Within r2SCAN meta-GGA, the 119Sn nuclear gamma resonance (NGR) spectrum of Sn$_{2}$Ni$_{4}$Sc$_{3}$ [P$\bar{3}$m1, #164] is found to have a tin isomer shift referenced to SnO$_{2}$ or CaSnO$_{3}$ of 1.36 mm/s, a nuclear quadrupole splitting of Sn of 0.37 mm/s, a zz component of the Sn electric-field-gradient tensor in its principal axis system of -4.48 ×10²¹ V/m² and an asymmetry parameter η of the Sn EFG tensor of 0.00.